{"compound": "paracostibite (CoSbS)", "method": "DFT (r2SCAN)", "constant-volume heat capacity at 50 K [J/(mol K)]": 11.1, "constant-volume heat capacity at 100 K [J/(mol K)]": 34.5, "constant-volume heat capacity at 200 K [J/(mol K)]": 58.8, "constant-volume heat capacity at 298 K [J/(mol K)]": 66.9, "constant-volume heat capacity at 600 K [J/(mol K)]": 72.6, "constant-volume heat capacity at 1000 K [J/(mol K)]": 74.1}
{"compound": "orthorhombic FeS", "space_group": "Cmme, no. 67", "method": "r2SCAN+rVV10", "constant-volume heat capacity at 50 K [J/(mol K)]": 9.6, "constant-volume heat capacity at 100 K [J/(mol K)]": 23.2, "constant-volume heat capacity at 200 K [J/(mol K)]": 39.0, "constant-volume heat capacity at 298 K [J/(mol K)]": 44.4, "constant-volume heat capacity at 600 K [J/(mol K)]": 48.4, "constant-volume heat capacity at 1000 K [J/(mol K)]": 49.4, "experiment": "FeS (phase not stated): heat capacity = 50.52 J/(mol K) (298 K)"}
{"compound": "rhombohedral LaMo₃B₄O₁₂", "space_group": "R32, no. 155", "method": "r2SCAN+U", "constant-volume heat capacity at 50 K [J/(mol K)]": 46, "constant-volume heat capacity at 100 K [J/(mol K)]": 130, "constant-volume heat capacity at 200 K [J/(mol K)]": 246, "constant-volume heat capacity at 298 K [J/(mol K)]": 318, "constant-volume heat capacity at 600 K [J/(mol K)]": 422, "constant-volume heat capacity at 1000 K [J/(mol K)]": 466}
{"compound": "cubic PbAuEr", "space_group": "F4̄3m, no. 216", "method": "DFT (r2SCAN)", "constant-volume heat capacity at 50 K [J/(mol K)]": 42.0, "constant-volume heat capacity at 100 K [J/(mol K)]": 63.6, "constant-volume heat capacity at 200 K [J/(mol K)]": 71.7, "constant-volume heat capacity at 298 K [J/(mol K)]": 73.5, "constant-volume heat capacity at 600 K [J/(mol K)]": 74.4, "constant-volume heat capacity at 1000 K [J/(mol K)]": 74.7}
{"compound": "Heusler Ru2MnGa", "space_group": "Fm-3m", "method": "DFT (r2SCAN)", "constant-volume heat capacity at 50 K [J/(mol K)]": 16.4, "constant-volume heat capacity at 100 K [J/(mol K)]": 53.6, "constant-volume heat capacity at 200 K [J/(mol K)]": 83.6, "constant-volume heat capacity at 298 K [J/(mol K)]": 92.0, "constant-volume heat capacity at 600 K [J/(mol K)]": 97.6, "constant-volume heat capacity at 1000 K [J/(mol K)]": 99.2}
{"compound": "Ti(CO3)2", "space_group": "P21/c", "method": "DFT (r2SCAN)", "constant-volume heat capacity at 50 K [J/(mol K)]": 22.5, "constant-volume heat capacity at 100 K [J/(mol K)]": 55.8, "constant-volume heat capacity at 200 K [J/(mol K)]": 102.6, "constant-volume heat capacity at 298 K [J/(mol K)]": 131.4, "constant-volume heat capacity at 600 K [J/(mol K)]": 181.8, "constant-volume heat capacity at 1000 K [J/(mol K)]": 205.2}
{"compound": "skippenite (Bi₂TeSe₂)", "space_group": "R3̄m, no. 166", "method": "r2SCAN+rVV10", "constant-volume heat capacity at 50 K [J/(mol K)]": 72.0, "constant-volume heat capacity at 100 K [J/(mol K)]": 105.5, "constant-volume heat capacity at 200 K [J/(mol K)]": 119.5, "constant-volume heat capacity at 298 K [J/(mol K)]": 122.0, "constant-volume heat capacity at 600 K [J/(mol K)]": 124.0, "constant-volume heat capacity at 1000 K [J/(mol K)]": 124.5}
{"compound": "cubic ordered Mg₀.₂₅Cd₀.₇₅S", "space_group": "P4̄3m, no. 215", "method": "r2SCAN+rVV10", "constant-volume heat capacity at 50 K [J/(mol K)]": 15.2, "constant-volume heat capacity at 100 K [J/(mol K)]": 27.8, "constant-volume heat capacity at 200 K [J/(mol K)]": 41.2, "constant-volume heat capacity at 298 K [J/(mol K)]": 45.6, "constant-volume heat capacity at 600 K [J/(mol K)]": 48.8, "constant-volume heat capacity at 1000 K [J/(mol K)]": 49.4}
{"compound": "Zn4MnTe4Se", "space_group": "I-4", "method": "r2SCAN+rVV10", "constant-volume heat capacity at 50 K [J/(mol K)]": 101, "constant-volume heat capacity at 100 K [J/(mol K)]": 181, "constant-volume heat capacity at 200 K [J/(mol K)]": 228, "constant-volume heat capacity at 298 K [J/(mol K)]": 239, "constant-volume heat capacity at 600 K [J/(mol K)]": 247, "constant-volume heat capacity at 1000 K [J/(mol K)]": 249}
{"compound": "tetragonal ordered Sr₀.₇₅Ca₀.₂₅S", "space_group": "P4/mmm, no. 123", "method": "r2SCAN+rVV10", "constant-volume heat capacity at 50 K [J/(mol K)]": 12.6, "constant-volume heat capacity at 100 K [J/(mol K)]": 31.0, "constant-volume heat capacity at 200 K [J/(mol K)]": 43.6, "constant-volume heat capacity at 298 K [J/(mol K)]": 46.8, "constant-volume heat capacity at 600 K [J/(mol K)]": 49.2, "constant-volume heat capacity at 1000 K [J/(mol K)]": 49.6}
{"compound": "monoclinic MnZn₂S₃", "space_group": "Cc, no. 9", "method": "DFT (r2SCAN)", "constant-volume heat capacity at 50 K [J/(mol K)]": 36.0, "constant-volume heat capacity at 100 K [J/(mol K)]": 77.4, "constant-volume heat capacity at 200 K [J/(mol K)]": 121.2, "constant-volume heat capacity at 298 K [J/(mol K)]": 135.6, "constant-volume heat capacity at 600 K [J/(mol K)]": 145.8, "constant-volume heat capacity at 1000 K [J/(mol K)]": 148.2}
{"compound": "triclinic Al₂MgTe₂Se₂", "space_group": "P1, no. 1", "method": "r2SCAN+rVV10", "constant-volume heat capacity at 50 K [J/(mol K)]": 58.1, "constant-volume heat capacity at 100 K [J/(mol K)]": 102.9, "constant-volume heat capacity at 200 K [J/(mol K)]": 145.6, "constant-volume heat capacity at 298 K [J/(mol K)]": 159.6, "constant-volume heat capacity at 600 K [J/(mol K)]": 170.8, "constant-volume heat capacity at 1000 K [J/(mol K)]": 172.9}